First-principles data

Q: What does r²SCAN give for Ti6CuAl (Pm-3, no. 200)?
A: The net moment is 0.6 μB/formula unit.

Task: estimate the optPBE-vdW result for Fe2Co7 (P-62m, no. 189) (remark: another spin order may be lower).
Answer: net moment 15.70 μB/formula unit

Task: estimate the r²SCAN+D3(BJ)-ATM result for Mg5VO6 (C2/m, no. 12) (remark: other calculations of this phase find no net moment).
Answer: net moment 3.0 μB/formula unit

Task: estimate the r²SCAN result for Sr3Mn2O7 (I4/mmm, no. 139).
Answer: net moment 0.00 μB/formula unit

Task: estimate the GGA-PBE result for Re2Co21B6 (Fm-3m, no. 225).
Answer: net moment 18.50 μB/formula unit

Task: estimate the r²SCAN result for Ce2Np2N7 (Fd-3m).
Answer: net moment 1.00 μB/formula unit

Q: What does GGA-PBEsol give for Ta3Nb2Fe (Cmmm, no. 65)?
A: The net moment is 0.19 μB/formula unit.

Q: What does r²SCANh give for Ca2PdSn(SO4)6 (R3)?
A: The net moment is 0.00 μB/formula unit.